Calculations on YNiZn (space group P-62m) with r²SCAN yield an E_form of -0.4 eV/atom.

With WC, we obtain for Zr3TiIn2C2 (space group P3m1) (remark: doubtful: it includes the strain energy of another functional's geometry) an E_form of -0.8 eV/atom.

With LDA, we obtain for ordered Cs₀.₅Rb₀.₅AgCdSe₂ (space group P-4m2) (superlattice period 2 + 2) (remark: doubtful: it includes the strain energy of another functional's geometry) an E_form of -0.7 eV/atom.

Calculations on Ta3Ir3Cu4 (space group P3m1) with MACE-MPA-0 (machine-learned potential) yield an E_form of 0.1 eV/atom.

With r²SCAN, we obtain for Sc₄InGeN₂ (space group P-6m2) an E_form of -1.4 eV/atom.

With PET-OMat-S (machine-learned potential), we obtain for CrCo₂ (space group Immm) an E_form of 0.1 eV/atom.

With r²SCAN, we obtain for V₂₃C₆ (space group Fm-3m) an E_form of -0.3 eV/atom.

Calculations on MoOs₂ (space group C2/m) with r²SCAN yield an E_form of 0.0 eV/atom.

Calculations on CsSmGeSe₄ (space group P2₁2₁2₁) with BLYP yield an E_form of -1.2 eV/atom.

With LDA, we obtain for Cu4C4N4SeS3 (space group R3m) (remark: doubtful: it includes the strain energy of another functional's geometry) an E_form of 0.2 eV/atom.

With r2SCAN+SOC, we obtain for ordered HfCuGe₀.₅Si₀.₅Sb (space group P-4m2) an E_form of -0.3 eV/atom.

Calculations on L12 Pt₃Ag with HSE06 (remark: doubtful: it includes the strain energy of another functional's geometry) yield an E_form of 0.0 eV/atom.

With r²SCAN, we obtain for Au₃GeBi₂ (space group Imm2) an E_form of 0.1 eV/atom.

With PBEsol, we obtain for GaSeS (space group P1) an E_form of -0.5 eV/atom.

Calculations on a random alloy of ZrTiN (Zr content 23.3%) (space group Fm-3m) with r²SCAN yield an E_form of -1.9 eV/atom.

With HSE06, we obtain for Sc₃GaAl₃P₇ (space group R3m) an E_form of -0.8 eV/atom.

With r2SCAN+rVV10, we obtain for NaEuCl₄ (space group P2/c) an E_form of -2.3 eV/atom.

With r²SCAN, we obtain for La₂Cu₂In (space group P4/mbm) an E_form of -0.4 eV/atom.

With r²SCAN, we obtain for AgGaGe₂As₄ (space group I-4) an E_form of -0.1 eV/atom.

With HSE06, we obtain for Ta₂CdC (space group P6₃/mmc) an E_form of -0.5 eV/atom.

With r²SCAN, we obtain for Rh₂PdZn₄ (space group I4/mmm) an E_form of -0.5 eV/atom.

With r2SCAN+rVV10, we obtain for In₃HfBr₇ (space group Cm) an E_form of -1.1 eV/atom.

Calculations on InAl₅P₂As₄ (space group Cm) with PET-MAD-S 1.6 (machine-learned potential) yield an E_form of -0.6 eV/atom.

With r2SCAN+rVV10, we obtain for Ga₄SnSb₂Te (space group I-42m) an E_form of -0.2 eV/atom.